First-principles data

Compound; Symmetry; Theory; Remark; Total magnetic moment per formula unit [μB]
hexagonal potassium chromium osmium oxide (KCr₂OsO₆); P6₃22; r2SCAN+U; the magnetic order is undecided; 0.00
Y9Fe10Si10; Immm; DFT (PBE); -; 0.00
orthorhombic Al1 As1 Ga1 P1; I2₁2₁2₁; hybrid DFT (HSE06); -; 0.00
rock-salt MnTe; Fm-3m; DFT (PBE); not the ground state; 4.57
orthorhombic potassium cobalt selenide (K₂Co₃Se₄); Ibam; DFT (r2SCAN); -; 0.00
hexagonal scandium ruthenium germanide (Sc₆RuGe₂); P6̄2m; DFT (r2SCAN); -; 0.80
Tl2FeF5; P4/mmm; mBEEF; -; 0.00
monoclinic Hf3 Se6 Te2 V1; Pm; TASK; another spin order may be lower; 1.31